Simulation summary

crystal & method & remark & result \\
\hline
cubic barium stannate (100)/cubic calcium oxide (100) heterojunction & r²SCAN+rVV10 with HSE06 band edges & - & valence band step from CaO to BaSnO3 -0.674 eV; conduction band step from CaO to BaSnO3 -3.40 eV \\
P21/c XeF3(10-1) on R3m Sb2TeSe2(0001) & r²SCAN+rVV10 with HSE06 band edges & - & valence band step from Sb2TeSe2 to XeF3 -3.45 eV \\
cubic potassium bromide (100)/cubic lead telluride (100) heterojunction & r²SCAN+rVV10 with HSE06 band edges & - & valence band step from PbTe to KBr -2.61 eV; conduction band step from PbTe to KBr 2.52 eV \\
hexagonal boron nitride (0001)/orthorhombic tetraindium tritelluride (010) heterojunction & r²SCAN+rVV10 with HSE06 band edges & - & valence band step from In4Te3 to BN -2.70 eV; conduction band step from In4Te3 to BN 2.35 eV \\
rhombohedral copper aluminum oxide (01-12)/trigonal SrZn2P2(0001) heterojunction & r²SCAN+rVV10 with HSE06 band edges & - & valence band step from SrZn2P2 to CuAlO2 -1.37 eV; conduction band step from SrZn2P2 to CuAlO2 0.68 eV \\
rhombohedral Sr3P2O8(01-12)/C-type lutetium oxide (110) heterojunction & r²SCAN+rVV10 with HSE06 band edges & - & valence band step from Lu2O3 to Sr3P2O8 -1.02 eV; conduction band step from Lu2O3 to Sr3P2O8 0.801 eV \\
tetragonal InGaP2(100) [zincblende (110)]/tetragonal zinc germanium arsenide (110) heterojunction & hybrid DFT (HSE06) & not checked against measurements & valence band step from ZnGeAs2 to InGaP2 -0.45 eV; conduction band step from ZnGeAs2 to InGaP2 0.30 eV \\
rhombohedral KErS2(10-14)/rhombohedral IGZO(11-20) heterojunction & r²SCAN+rVV10 with HSE06 band edges & 4f levels left out & valence band step from InGaZnO4 to KErS2 0.980 eV; conduction band step from InGaZnO4 to KErS2 1.19 eV \\
cubic potassium chloride (100)/tetragonal KInTe2(211) heterojunction & r²SCAN+rVV10 with HSE06 band edges & - & valence band step from KInTe2 to KCl -2.68 eV; conduction band step from KInTe2 to KCl 2.30 eV \\
trigonal germanium dioxide (10-11)/cubic ruthenium monosilicide (100) heterojunction & r²SCAN+rVV10 with HSE06 band edges & - & valence band step from RuSi to GeO2 -3.43 eV; conduction band step from RuSi to GeO2 1.31 eV \\
hexagonal boron nitride (0001)/orthorhombic strontium carbonate (100) heterojunction & r²SCAN+rVV10 with HSE06 band edges & - & valence band step from SrCO3 to BN 0.640 eV; conduction band step from SrCO3 to BN -0.245 eV \\
trirutile magnesium antimonate (001)/tetragonal Ba4As2O(001) heterojunction & r²SCAN+rVV10 with HSE06 band edges & - & valence band step from Ba4As2O to MgSb2O6 -3.29 eV; conduction band step from Ba4As2O to MgSb2O6 -1.15 eV \\
tetragonal bismuth oxytelluride (112)/monoclinic tantalum pentoxide (100) heterojunction & r²SCAN+rVV10 with HSE06 band edges & - & valence band step from Ta2O5 to Bi2O2Te 3.75 eV; conduction band step from Ta2O5 to Bi2O2Te -0.732 eV \\
F-43m AlSb(110) on I-42d AgAlTe2(110) & r²SCAN+rVV10 with HSE06 band edges & not checked against measurements & valence band step from AgAlTe2 to AlSb 0.49 eV; conduction band step from AgAlTe2 to AlSb 0.08 eV \\
cubic germanium(100)/tetragonal zinc tin phosphide (100) heterojunction, fit 2 & r²SCAN+rVV10 with dielectric-dependent hybrid r²SCAN band edges & this method missed its lab check & valence band step from ZnSnP2 to Ge 0.81 eV; conduction band step from ZnSnP2 to Ge -0.36 eV \\
I4/mmm Sr3Ti2O7(001) on Fm-3m Li2S(110) & r²SCAN+rVV10 with HSE06 band edges & - & valence band step from Li2S to Sr3Ti2O7 -0.740 eV; conduction band step from Li2S to Sr3Ti2O7 -1.61 eV \\
tetragonal InGaAs2(100) [zincblende (110)]/tetragonal magnesium fluoride (110) heterojunction & r²SCAN+rVV10 with HSE06 band edges & - & valence band step from MgF2 to InGaAs2 6.40 eV; conduction band step from MgF2 to InGaAs2 -2.67 eV \\
Fm-3m BaTe(100) on Fd-3m ZnAl2S4(100) & r²SCAN+rVV10 with HSE06 band edges & - & valence band step from ZnAl2S4 to BaTe 1.98 eV; conduction band step from ZnAl2S4 to BaTe 0.61 eV \\
tetragonal zinc tin phosphide (110)/B3 beryllium telluride (110) heterojunction & hybrid DFT (HSE06) & not checked against measurements & valence band step from BeTe to ZnSnP2 -0.18 eV; conduction band step from BeTe to ZnSnP2 -0.83 eV \\
defect chalcopyrite zinc aluminum telluride (100)/cubic lead selenide (100) heterojunction & r²SCAN+rVV10 with HSE06 band edges & - & valence band step from PbSe to ZnAl2Te4 -1.76 eV \\
Fm-3m HfO2(110) on Fd-3m Ca2Ta2O7(110) & r²SCAN+rVV10 with HSE06 band edges & - & valence band step from Ca2Ta2O7 to HfO2 -1.35 eV; conduction band step from Ca2Ta2O7 to HfO2 0.370 eV \\
P4/nmm BiOF(001) on F-43m ZnS(110), fit 2 & r²SCAN+rVV10 with HSE06 band edges & - & valence band step from ZnS to BiOF -2.02 eV; conduction band step from ZnS to BiOF -1.22 eV \\
cubic MgSe2(100)/cubic barium stannate (100) heterojunction & r²SCAN+rVV10 with HSE06 band edges & - & valence band step from BaSnO3 to MgSe2 1.72 eV; conduction band step from BaSnO3 to MgSe2 1.80 eV \\
tetragonal silver tetrafluoroaurate (100)/orthorhombic strontium bismuth tantalate (100) heterojunction & r²SCAN+rVV10 with HSE06 band edges & - & valence band step from SrBi2Ta2O9 to AgAuF4 0.52 eV; conduction band step from SrBi2Ta2O9 to AgAuF4 -0.91 eV \\
polar orthorhombic zirconia(100)/monoclinic HZO(001) [ferroelectric hafnia (100)] heterojunction & r²SCAN+rVV10 with HSE06 band edges & - & valence band step from HfZrO4 to ZrO2 0.0587 eV; conduction band step from HfZrO4 to ZrO2 -0.160 eV \\
Fm-3m BaF2(111) on R-3m Bi2Se3(0001) & r²SCAN+rVV10 with HSE06 band edges & - & valence band step from Bi2Se3 to BaF2 -3.64 eV; conduction band step from Bi2Se3 to BaF2 4.97 eV \\
tetragonal Sr3Ti2O7(001)/cubic silicon(110) heterojunction, fit 3 & r²SCAN+rVV10 with HSE06 band edges & - & valence band step from Si to Sr3Ti2O7 -3.14 eV; conduction band step from Si to Sr3Ti2O7 -0.808 eV \\
tetragonal silver gallium sulfide (101)/cubic barium stannate (100) heterojunction & r²SCAN+rVV10 with HSE06 band edges & - & valence band step from BaSnO3 to AgGaS2 1.61 eV; conduction band step from BaSnO3 to AgGaS2 1.30 eV \\
Cmce BaSiN2(010) on R-3 MgTiO3(01-12) & r²SCAN+rVV10 with HSE06 band edges & - & valence band step from MgTiO3 to BaSiN2 3.78 eV; conduction band step from MgTiO3 to BaSiN2 2.66 eV \\
proustite silver thioarsenite (11-20)/tetragonal barium trisulfide (101) heterojunction & r²SCAN+rVV10 with HSE06 band edges & - & valence band step from BaS3 to Ag3AsS3 0.583 eV; conduction band step from BaS3 to Ag3AsS3 -0.0918 eV \\
monoclinic lanthanum tantalate (001)/rutile-type cobalt(II) fluoride (100) heterojunction, fit 2 & r²SCAN+rVV10 with HSE06 band edges & - & valence band step from CoF2 to LaTaO4 -1.22 eV; conduction band step from CoF2 to LaTaO4 -1.19 eV \\
NaCl-type sodium hydride (100)/orthorhombic magnesium germanium nitride (010) heterojunction, fit 2 & r²SCAN+rVV10 with HSE06 band edges & - & valence band step from MgGeN2 to NaH -0.263 eV; conduction band step from MgGeN2 to NaH 0.467 eV \\